Q: What does r2SCAN+rVV10 give for MnZnBaTe₃ [Cmcm, no. 63] (at 300 K)?
A: The size of cubic forces relative to harmonic forces in per cent for classical thermal motion is 25, the percentage of the inverse lifetime of heat-carrying phonons due to four-phonon collisions is 13 and the coherence contribution to lattice thermal conductivity in percent is 17.

Q: What does r2SCAN+U give for double perovskite UMnSr₂O₆ (at 300 K)?
A: The size of cubic forces relative to harmonic forces in per cent for classical thermal motion is 15, the percentage of the inverse lifetime of heat-carrying phonons due to four-phonon collisions is 8 and the coherence contribution to lattice thermal conductivity in percent is 14.

Task: estimate the r2SCAN meta-GGA result for RhYBa₃O₆ [R-3c, no. 167] (at 600 K).
Answer: size of cubic forces relative to harmonic forces in per cent for classical thermal motion 22, percentage of the inverse lifetime of heat-carrying phonons due to four-phonon collisions 8 and coherence contribution to lattice thermal conductivity in percent 15

Task: estimate the r2SCAN+rVV10 result for Ga₂BaTe₄ [Cccm, no. 66] (at 300 K).
Answer: size of cubic forces relative to harmonic forces in per cent for classical thermal motion 20, percentage of the inverse lifetime of heat-carrying phonons due to four-phonon collisions 8 and coherence contribution to lattice thermal conductivity in percent 4

Task: estimate the r2SCAN meta-GGA result for Cs₃B₆H₁₂S₄Br [P6₃mc, no. 186] (at 300 K).
Answer: size of cubic forces relative to harmonic forces in per cent for classical thermal motion 16

Q: What does r2SCAN meta-GGA give for RhAsP [P21/c] (at 600 K)?
A: The size of cubic forces relative to harmonic forces in per cent for classical thermal motion is 17, the percentage of the inverse lifetime of heat-carrying phonons due to four-phonon collisions is 5 and the coherence contribution to lattice thermal conductivity in percent is 1.

Q: What does r2SCAN meta-GGA give for CuCaO₂ [Cmcm, no. 63] (at 600 K)?
A: The size of cubic forces relative to harmonic forces in per cent for classical thermal motion is 25, the percentage of the inverse lifetime of heat-carrying phonons due to four-phonon collisions is 15 and the coherence contribution to lattice thermal conductivity in percent is 15.

Q: What does r2SCAN meta-GGA give for PdNa₂S₂ [Cmc2₁, no. 36] (at 300 K)?
A: The size of cubic forces relative to harmonic forces in per cent for classical thermal motion is 22, the percentage of the inverse lifetime of heat-carrying phonons due to four-phonon collisions is 16 and the coherence contribution to lattice thermal conductivity in percent is 8.

Task: estimate the r2SCAN meta-GGA result for Sr2Cu3O4Br2 [I4/mmm] (at 600 K).
Answer: size of cubic forces relative to harmonic forces in per cent for classical thermal motion 28, percentage of the inverse lifetime of heat-carrying phonons due to four-phonon collisions 17 and coherence contribution to lattice thermal conductivity in percent 17

Q: What does r2SCAN meta-GGA give for Be₂La₂O₅ [C2/c, no. 15] (at 600 K)?
A: The size of cubic forces relative to harmonic forces in per cent for classical thermal motion is 18, the percentage of the inverse lifetime of heat-carrying phonons due to four-phonon collisions is 27 and the coherence contribution to lattice thermal conductivity in percent is 47.

Task: estimate the r2SCAN meta-GGA result for KAu(IO3)4 [C2] (at 300 K).
Answer: size of cubic forces relative to harmonic forces in per cent for classical thermal motion 16, percentage of the inverse lifetime of heat-carrying phonons due to four-phonon collisions 19 and coherence contribution to lattice thermal conductivity in percent 32

Q: What does r2SCAN meta-GGA give for PbCsPO₄ [Pnma, no. 62] (at 300 K)?
A: The size of cubic forces relative to harmonic forces in per cent for classical thermal motion is 15.

Task: estimate the r2SCAN+rVV10 result for RbMgP [P4/nmm] (at 300 K).
Answer: size of cubic forces relative to harmonic forces in per cent for classical thermal motion 18, percentage of the inverse lifetime of heat-carrying phonons due to four-phonon collisions 8 and coherence contribution to lattice thermal conductivity in percent 2

Task: estimate the r2SCAN meta-GGA result for DyZnPO [R-3m] (at 300 K).
Answer: size of cubic forces relative to harmonic forces in per cent for classical thermal motion 18, percentage of the inverse lifetime of heat-carrying phonons due to four-phonon collisions 7 and coherence contribution to lattice thermal conductivity in percent 2

Task: estimate the r2SCAN+U result for YMoO3 [Pnma] (at 300 K).
Answer: size of cubic forces relative to harmonic forces in per cent for classical thermal motion 15, percentage of the inverse lifetime of heat-carrying phonons due to four-phonon collisions 28 and coherence contribution to lattice thermal conductivity in percent 31

Task: estimate the r2SCAN+rVV10 result for high-pressure monoclinic NbS₃ (at 600 K).
Answer: size of cubic forces relative to harmonic forces in per cent for classical thermal motion 20, percentage of the inverse lifetime of heat-carrying phonons due to four-phonon collisions 8 and coherence contribution to lattice thermal conductivity in percent 7

Task: estimate the r2SCAN+rVV10 result for ZnYCsSe₃ [Cmcm, no. 63] (at 300 K).
Answer: size of cubic forces relative to harmonic forces in per cent for classical thermal motion 20, percentage of the inverse lifetime of heat-carrying phonons due to four-phonon collisions 12 and coherence contribution to lattice thermal conductivity in percent 6

Task: estimate the r2SCAN meta-GGA result for Ga₂AuCuO₄ [P-6m2, no. 187] (at 300 K).
Answer: size of cubic forces relative to harmonic forces in per cent for classical thermal motion 16, percentage of the inverse lifetime of heat-carrying phonons due to four-phonon collisions 10 and coherence contribution to lattice thermal conductivity in percent 1

Q: What does r2SCAN+U give for BaMo₂O₁₆P₄ [P2₁/c, no. 14] (at 300 K)?
A: The size of cubic forces relative to harmonic forces in per cent for classical thermal motion is 13.

Task: estimate the r2SCAN meta-GGA result for PtCa₈N₄ [F-43m, no. 216] (at 300 K).
Answer: size of cubic forces relative to harmonic forces in per cent for classical thermal motion 17, percentage of the inverse lifetime of heat-carrying phonons due to four-phonon collisions 4 and coherence contribution to lattice thermal conductivity in percent 30